Simulation summary

## TlCaAsCl6 [P312]
r²SCAN+rVV10 results
electrons per atom (filled shells, Cl 3p): 5.5
band centre from the valence band top (filled shells, Cl 3p): -2.38 eV

## Ba3H2As4O14 [C2/c]
r2SCAN results
electrons per atom (filled shells, Ba 5p): 5.9
band centre from the valence band top (filled shells, Ba 5p): -9.72 eV
electrons per atom (filled shells, H 1s): 0.3
band centre from the valence band top (filled shells, H 1s): -6.65 eV
electrons per atom (filled shells, As 4s): 0.5
band centre from the valence band top (filled shells, As 4s): -8.05 eV

## CrRuAs [P-62m]
r2SCAN results
electrons per atom (filled shells, As 4p): 3.6
band centre from the Fermi level (filled shells, As 4p): -4.88 eV

## Ni3InAs [Pmmn]
r2SCAN results
electrons per atom (filled shells, As 4s): 1.7
band centre from the Fermi level (filled shells, As 4s): -12.40 eV
electrons per atom (filled shells, As 4p): 3.7
band centre from the Fermi level (filled shells, As 4p): -5.22 eV

## Ag3F [Pmm2]
r2SCAN results
electrons per atom (filled shells, Ag 4d): 9.9
band centre from the Fermi level (filled shells, Ag 4d): -4.11 eV
electrons per atom (filled shells, F 2p): 5.7
band centre from the Fermi level (filled shells, F 2p): -4.86 eV

## Sr3Pd2Cu2Ge4 [Immm]
r2SCAN results
electrons per atom (filled shells, Pd 4d): 9.3
band centre from the Fermi level (filled shells, Pd 4d): -3.52 eV
electrons per atom (filled shells, Cu 3d): 9.8
band centre from the Fermi level (filled shells, Cu 3d): -3.15 eV
electrons per atom (filled shells, Ge 4s): 1.6
band centre from the Fermi level (filled shells, Ge 4s): -8.65 eV

## Sc3GaC [Pm-3m]
r2SCAN results
electrons per atom (filled shells, Sc 3d): 1.7
band centre from the Fermi level (filled shells, Sc 3d): -1.89 eV
electrons per atom (filled shells, Ga 4s): 1.3
band centre from the Fermi level (filled shells, Ga 4s): -6.01 eV
electrons per atom (filled shells, Ga 4p): 2.9
band centre from the Fermi level (filled shells, Ga 4p): -1.35 eV

## V3Co4Zn [P4/mmm]
r2SCAN results
electrons per atom (filled shells, V 3d): 4.0
band centre from the Fermi level (filled shells, V 3d): -2.16 eV
electrons per atom (filled shells, Co 3d): 7.8
band centre from the Fermi level (filled shells, Co 3d): -2.41 eV
electrons per atom (filled shells, Zn 3d): 9.9
band centre from the Fermi level (filled shells, Zn 3d): -7.18 eV

## InAsO3 [R3m]
r2SCAN results
electrons per atom (filled shells, In 5s): 0.6
band centre from the valence band top (filled shells, In 5s): -4.80 eV
electrons per atom (filled shells, In 5p): 0.8
band centre from the valence band top (filled shells, In 5p): -3.15 eV
electrons per atom (filled shells, As 4s): 1.3
band centre from the valence band top (filled shells, As 4s): -6.49 eV

## MgIr2Al2 [P4/mbm]
r2SCAN results
electrons per atom (filled shells, Ir 5d): 8.3
band centre from the Fermi level (filled shells, Ir 5d): -2.98 eV
electrons per atom (filled shells, Al 3p): 2.3
band centre from the Fermi level (filled shells, Al 3p): -4.24 eV

## zinc iodate (Zn(IO3)2) [P21]
r2SCAN results
electrons per atom (filled shells, Zn 3d): 9.9
band centre from the valence band top (filled shells, Zn 3d): -3.89 eV
electrons per atom (filled shells, I 5p): 2.2
band centre from the valence band top (filled shells, I 5p): -5.05 eV
electrons per atom (filled shells, O 2p): 5.0
band centre from the valence band top (filled shells, O 2p): -2.43 eV

## MgRh3(SO4)6 [R3]
r2SCAN results
electrons per atom (filled shells, Rh 4d): 7.1
band centre from the Fermi level (filled shells, Rh 4d): -2.37 eV
electrons per atom (filled shells, S 3p): 1.2
band centre from the Fermi level (filled shells, S 3p): -7.26 eV
electrons per atom (filled shells, O 2p): 4.8
band centre from the Fermi level (filled shells, O 2p): -4.10 eV

## Li4BiGaO6 [C2]
r2SCAN results
electrons per atom (filled shells, Ga 4p): 0.7
band centre from the valence band top (filled shells, Ga 4p): -3.00 eV
electrons per atom (filled shells, O 2p): 5.1
band centre from the valence band top (filled shells, O 2p): -1.61 eV

## RuIr5Ga6 [Immm]
r2SCAN results
electrons per atom (filled shells, Ga 4p): 2.1
band centre from the Fermi level (filled shells, Ga 4p): -5.37 eV

## YRh3 [R-3m]
r2SCAN results
electrons per atom (filled shells, Y 4d): 1.9
band centre from the Fermi level (filled shells, Y 4d): -2.43 eV
electrons per atom (filled shells, Rh 4d): 8.2
band centre from the Fermi level (filled shells, Rh 4d): -2.58 eV

## AuVTe4 [P21/c]
r²SCAN+rVV10 results
electrons per atom (filled shells, Au 5d): 9.7
band centre from the Fermi level (filled shells, Au 5d): -4.47 eV
electrons per atom (filled shells, V 3d): 3.9
band centre from the Fermi level (filled shells, V 3d): -1.58 eV
electrons per atom (filled shells, Te 5s): 1.9
band centre from the Fermi level (filled shells, Te 5s): -11.84 eV

## C2H3ClCuN [Pnma]
r²SCAN+rVV10 results
electrons per atom (filled shells, H 1s): 0.6
band centre from the valence band top (filled shells, H 1s): -6.96 eV
electrons per atom (filled shells, Cl 3p): 5.6
band centre from the valence band top (filled shells, Cl 3p): -3.98 eV

## InCrO3 [R-3]
r²SCAN+U results
electrons per atom (filled shells, O 2p): 5.0
band centre from the valence band top (filled shells, O 2p): -3.40 eV

## CsTl2CuBr5 [I422]
r²SCAN+U+rVV10 results
electrons per atom (filled shells, Cs 5p): 6.0
band centre from the valence band top (filled shells, Cs 5p): -6.89 eV
electrons per atom (filled shells, Tl 6s): 1.9
band centre from the valence band top (filled shells, Tl 6s): -3.53 eV
electrons per atom (filled shells, Tl 6p): 0.9
electrons per atom (filled shells, Cu 3d): 9.5

## Ta2AlC [R3m]
r2SCAN results
electrons per atom (filled shells, Ta 5d): 4.0
band centre from the Fermi level (filled shells, Ta 5d): -3.58 eV
electrons per atom (filled shells, Al 3p): 2.2
band centre from the Fermi level (filled shells, Al 3p): -3.56 eV
electrons per atom (filled shells, C 2p): 3.2
band centre from the Fermi level (filled shells, C 2p): -5.31 eV

## Ca3InGa3 [C2/m]
r2SCAN results
electrons per atom (filled shells, Ga 4p): 2.8
band centre from the Fermi level (filled shells, Ga 4p): -1.92 eV

## Pd7As2Se2 [C2/m]
r2SCAN results
electrons per atom (filled shells, Se 4p): 4.3
band centre from the Fermi level (filled shells, Se 4p): -4.18 eV

## Ba2Pt6AlP [R-3m]
r2SCAN results
electrons per atom (filled shells, Ba 5p): 6.0
band centre from the Fermi level (filled shells, Ba 5p): -13.36 eV
electrons per atom (filled shells, Pt 5d): 9.1
band centre from the Fermi level (filled shells, Pt 5d): -3.09 eV
electrons per atom (filled shells, Al 3p): 2.4
band centre from the Fermi level (filled shells, Al 3p): -3.33 eV

## BiCrS2 [R-3m]
r2SCAN results
electrons per atom (filled shells, Bi 6s): 1.9
band centre from the Fermi level (filled shells, Bi 6s): -10.96 eV
electrons per atom (filled shells, Bi 6p): 2.7
band centre from the Fermi level (filled shells, Bi 6p): -3.14 eV
electrons per atom (filled shells, Cr 3d): 4.7
band centre from the Fermi level (filled shells, Cr 3d): -2.79 eV